DFT results

DFT-PBEsol predicts that In2 N5 Sc2 Y1 (R3m) has a volume of the conventional unit cell (hexagonal axes) of 370.5 Å³, a number of atoms in the cell of 30 and a volume per atom of 12.35 Å³.
DFT-r2SCAN predicts that Dy4 Mg1 Rh1 (F-43m) has a unit-cell volume of 2549 Å³ and a number of formula units Z of 16.
PET-OMAD-S (machine-learned potential) predicts that Ge1 Si1 Ti1 (Fdd2) has a unit cell volume (24 atoms) of 350.9 Å³.
DFT-r2SCAN predicts that Ta3SiC (Cmcm) has a volume of the conventional unit cell (Z = 4) of 283.0 Å³.
DFT-r2SCAN gives Co3 Cu6 Ni1 Pt2 (Cm) a volume of the conventional unit cell of 291.7 Å³ and a number of formula units Z of 2.
DFT-PBEsol predicts that Co1 Fe2 Ge1 (F-43m) has a unit-cell volume (Z = 4) of 178.7 Å³.
DFT-r2SCAN gives Al1 Mg1 Pt1 (P63/mmc) a unit cell volume (6 atoms) of 95.52 Å³ and a volume per atom of 15.92 Å³.
MACE-MPA-0 (machine-learned potential) predicts that Co2 Ni1 Si6 (Immm) has a unit cell volume (18 atoms) of 235.3 Å³.
DFT-HSE06 gives Al5 Ga1 In1 P7 (R3m) a unit-cell volume (hexagonal axes) of 890.2 Å³ and a number of atoms in the cell of 42.
DFT-r2SCAN gives Al8 Mg1 Pd6 (R-3) a conventional cell volume (hexagonal axes, 45 atoms) of 725.8 Å³.
DFT-HSE06 gives Be1 Ni1 O2 (P2/m) a cell volume V of 67.28 Å³, a number of formula units Z of 2 and a volume per atom of 8.410 Å³.
DFT-PBEsol gives As2 Ga5 P3 (C2) a unit cell volume of 421.4 Å³, a number of formula units Z of 2 and a volume per atom of 21.07 Å³.